[r²SCAN] monoclinic O2Zr in P21/c: static permittivity = 20; vs experimental value: static permittivity 25 (monoclinic)
[r²SCAN and r²SCAN+rVV10] Cs2H4Pd in P42/mnm: static permittivity = 6
[r²SCAN and HSE06] Ag3Ca2O6Ru in C2/m: static permittivity = 10
[r²SCAN+U and HSE06] La2CuFeO6 in P21/c: static permittivity = 29
[r²SCAN and HSE06] F6KRh in R-3: static permittivity = 6
[r²SCAN+D3(BJ)] Be6OS5 in P31m, (0001) biaxial strain, ε_∥ = +1.6%, ε_⊥ = 0: static permittivity = 8
[r²SCAN and HSE06] Na4PuO4(OH)3·2H2O in P-1: static permittivity = 5
[r²SCAN] ZnMo2O7 in P21: static permittivity = 7